Calculated properties

Compound	Space group	System	Theory	Remark	Result
orthorhombic MgZr3Pt2PdAl2	Amm2, orthorhombic	-	r2SCAN+SOC	-	electronic density of states near the Fermi level (within about 0.2 eV) 0.458 states/eV per atom
RuNi3Co3Al	R3m	-	GGA-PBEsol	-	electronic density of states near the Fermi level (within about 0.2 eV) 1.468 states/eV per atom; spin polarization near the Fermi level -37.43 %; largest local magnetic moment (spin contribution) 1.508 μB
trigonal Nb5Mo	P-3m1, trigonal	-	r2SCAN+SOC	-	electronic density of states near the Fermi level (within about 0.2 eV) 1.212 states/eV per atom
PbZnSe2	-	sheet, two layers, turned 180°, Se over a hollow	mBEEF	-	electronic density of states near the Fermi level (within about 0.2 eV) 0.418 states/eV per atom
hexagonal Pt2Zn4AlSi	P-6m2, hexagonal	-	TASK	-	electronic density of states near the Fermi level (within about 0.2 eV) 0.127 states/eV per atom
tetragonal VNi	P4/mmm, tetragonal	-	GGA-PBEsol	-	electronic density of states near the Fermi level (within about 0.2 eV) 0.947 states/eV per atom; avg. Fermi velocity vF 3.527 10⁵ m/s; isotropic shear modulus μ (Hill approximation) 95.24 GPa; polycrystalline Young's modulus (Hill) 250.6 GPa; single-crystal elastic constant C11 416.6 GPa; single-crystal elastic constant C12 93.70 GPa
orthorhombic W2RuAg	Pmm2, orthorhombic	at a pressure of 4 GPa	rev-vdW-DF2	-	electronic density of states near the Fermi level (within about 0.2 eV) 0.739 states/eV per atom; avg. Fermi velocity vF 3.948 10⁵ m/s
ZrTiTe4	P2/m	+2.4% biaxial strain in the (100) plane	HSEsol	doubtful: the average over energy may be far from the value at the Fermi level itself, and can even change the other way	electronic density of states near the Fermi level (within about 0.2 eV) 0.198 states/eV per atom
tetragonal LaY4Ag	P4/mmm, tetragonal	-	HSE	-	electronic density of states near the Fermi level (within about 0.2 eV) 1.271 states/eV per atom
tetragonal TaCo5Zn4	P4/mmm, tetragonal	-	PBEsol+SOC	-	electronic density of states near the Fermi level (within about 0.2 eV) 1.053 states/eV per atom; largest local magnetic moment (spin contribution) 1.091 μB; highest atom-resolved orbital moment mL in absolute value 0.121 μB
cubic Zr3Cd	Pm-3m, cubic	-	GGA-PBEsol	-	electronic density of states near the Fermi level (within about 0.2 eV) 0.920 states/eV per atom; avg. Fermi velocity vF 2.895 10⁵ m/s; intraband plasma frequency ωp (isotropic average) 3.576 eV; direction-averaged ρλ 15.50 10⁻¹⁶ Ω m²
MgPtGa	P-6m2	-	GGA-PBEsol	-	electronic density of states near the Fermi level (within about 0.2 eV) 0.317 states/eV per atom; avg. Fermi velocity vF 7.595 10⁵ m/s; ΔE (vs. I4mm phase) -27.27 meV/atom
PdInBi	P63mc	-	r2SCAN+rVV10	-	electronic density of states near the Fermi level (within about 0.2 eV) 0.467 states/eV per atom
tetragonal YFe2Ga2C	P4/mmm, tetragonal	+3% biaxial strain in (001), no Poisson relaxation	optB88-vdW	-	electronic density of states near the Fermi level (within about 0.2 eV) 0.831 states/eV per atom; energy relative to the unstrained structure 30.24 meV/atom; direction-averaged in-plane stress σip (positive for tension) 10.90 GPa
CsCl-type CoSi	Pm-3m	+0.8% uniaxial strain along [001]	GW (G0W0@PBEsol)	-	electronic density of states near the Fermi level (within about 0.2 eV) 0.832 states/eV per atom; spin polarization near the Fermi level -59.25 %
tetragonal Zr2N	I41/amd, tetragonal	(001)-plane biaxial strain: +3%	WC	-	electronic density of states near the Fermi level (within about 0.2 eV) 0.511 states/eV per atom
tetragonal NbRuRhAl	P4mm, tetragonal	-	r2SCAN+SOC	-	electronic density of states near the Fermi level (within about 0.2 eV) 0.597 states/eV per atom; avg. Fermi velocity vF 4.275 10⁵ m/s
orthorhombic NbRhNi	Amm2, orthorhombic	-	HSE	-	electronic density of states near the Fermi level (within about 0.2 eV) 0.394 states/eV per atom
rhombohedral Hf2OSe	R3m, rhombohedral	-	GGA-PBEsol	-	electronic density of states near the Fermi level (within about 0.2 eV) 0.437 states/eV per atom; avg. Fermi velocity vF 4.688 10⁵ m/s; isotropic shear modulus μ (Hill approximation) 63.76 GPa; polycrystalline Young's modulus (Hill) 169.3 GPa; single-crystal elastic constant C11 242.0 GPa; single-crystal elastic constant C12 82.86 GPa
tetragonal Sr2AuSb	P4/mmm, tetragonal	-	r2SCAN+D3(BJ)	-	electronic density of states near the Fermi level (within about 0.2 eV) 0.286 states/eV per atom; avg. Fermi velocity vF 6.549 10⁵ m/s
AgCu	R-3m	+1.5% uniaxial strain along [0001]	r2SCAN+rVV10	-	electronic density of states near the Fermi level (within about 0.2 eV) 0.273 states/eV per atom; avg. Fermi velocity vF 12.83 10⁵ m/s
(101) tetragonal YbPb surface	P4/mmm, tetragonal	d_slab = 11.0 Å	GGA-PBEsol	-	electronic density of states near the Fermi level (within about 0.2 eV) 2.376 states/eV per atom
tetragonal V6MnRu	P4/mmm, tetragonal	-	r²SCAN	-	electronic density of states near the Fermi level (within about 0.2 eV) 0.811 states/eV per atom
tetragonal V2PdCu	P4/mmm, tetragonal	-	HSE	-	electronic density of states near the Fermi level (within about 0.2 eV) 0.597 states/eV per atom; avg. Fermi velocity vF 4.281 10⁵ m/s; isotropic shear modulus μ (Hill approximation) 73.02 GPa; polycrystalline Young's modulus (Hill) 195.1 GPa; single-crystal elastic constant C11 250.2 GPa; single-crystal elastic constant C12 219.9 GPa
monoclinic VTiWSi6	P2, monoclinic	at the lattice parameters of ZrTiWSi6	optB88-vdW	-	electronic density of states near the Fermi level (within about 0.2 eV) 0.423 states/eV per atom
CaAu2P4	I4/mmm	-	HSE	-	electronic density of states near the Fermi level (within about 0.2 eV) 0.221 states/eV per atom
rhombohedral V5Al2C3	R-3m, rhombohedral	sheared by +4.5% between the [1-100] and [11-20] axes	DFT-LDA	-	electronic density of states near the Fermi level (within about 0.2 eV) 0.521 states/eV per atom
tetragonal La3SnN2	I4/mmm, tetragonal	at a pressure of 1 GPa	r²SCAN	-	electronic density of states near the Fermi level (within about 0.2 eV) 0.496 states/eV per atom
trigonal TiRu2MoN4	P-3m1, trigonal	at a pressure of 3 GPa	r²SCAN	-	electronic density of states near the Fermi level (within about 0.2 eV) 0.800 states/eV per atom
(100) monoclinic ordered Ti2In0.5Ga0.5 surface	C2/m, monoclinic	d_slab = 13.5 Å	r2SCAN+SOC	-	electronic density of states near the Fermi level (within about 0.2 eV) 1.191 states/eV per atom
(100) monoclinic CoPdAs6 surface	C2/m, monoclinic	d_slab = 8.4 Å	r²SCAN	-	electronic density of states near the Fermi level (within about 0.2 eV) 0.227 states/eV per atom
monoclinic RhCuZn4	C2/m, monoclinic	-	GGA-PBEsol	-	electronic density of states near the Fermi level (within about 0.2 eV) 0.337 states/eV per atom; isotropic shear modulus μ (Hill approximation) 38.97 GPa; polycrystalline Young's modulus (Hill) 107.1 GPa; VRH Poisson's ratio 0.374; polycrystalline longitudinal sound velocity 4.618 km/s; polycrystalline shear wave velocity 2.071 km/s